Calculated properties

1. KAg2AsSe4 (space group I-42m), atoms: as cut: G₀W₀@r²SCAN calculated G0W0 band gap 0.84 eV
2. tetragonal MgCdZn2Se4 (space group I-42m): G₀W₀@r²SCAN calculated G0W0 band gap 2.82 eV
3. InGa2AlO6 (space group C2/c): G₀W₀@r²SCAN calculated G0W0 band gap 4.61 eV
4. tetragonal Cd3BeTe4 (space group I-42m): G₀W₀@r²SCAN calculated G0W0 band gap 2.33 eV
5. triclinic Na2Ba4O5 (space group P-1): G₀W₀@r²SCAN calculated G0W0 band gap 4.76 eV